DFT results

Hg3ZnSe2Te2 (space group Pmm2) by HSE06 => computed minimum direct band gap 0.297 eV
chalcopyrite CuGaS2 (space group I-42d), -0.75% biaxial strain in the (001) plane by GLLB-SC => computed minimum direct band gap 2.223 eV [expt.: unstrained CuGaS2 (chalcopyrite, I-42d): band gap = 2.4 eV (direct)]
tetragonal barium dioxide, +3.6% shear, axes [001] and [110] by HSE06 => computed minimum direct band gap 3.849 eV
LiZrPtIn (space group F-43m), +1% biaxial strain parallel to (001) by MS2 => computed minimum direct band gap 1.580 eV
KHI2 (space group C2/c) by DD-r2SCANH => computed minimum direct band gap 6.411 eV
magnesium carbodiimide (MgCN2) (space group P6_3/mmc), at 3 GPa by DD-RSH-CAM => computed minimum direct band gap 6.904 eV
BaZnC2O6 (space group R-3m) by HSE06 => computed minimum direct band gap 5.257 eV, orientationally averaged effective hole mass (harmonic average) 1.745 mₑ
As4Se3Te3 (space group Cm) by LDA => computed minimum direct band gap 0.395 eV
Li2Ta2SeS3 (space group P3m1), +1.5% strain along the [1-100] axis, no transverse cell relaxation by AM05 => computed minimum direct band gap 1.267 eV
CsBiSe2 (space group R3m) by evGW0@PBEsol => computed minimum direct band gap 2.032 eV
wurtzite germanium carbide by GW (G0W0@PBE) => computed minimum direct band gap 3.930 eV
B5N3PAs (space group Imm2), at 6 GPa by GW (G0W0@HSE06) => computed minimum direct band gap 1.526 eV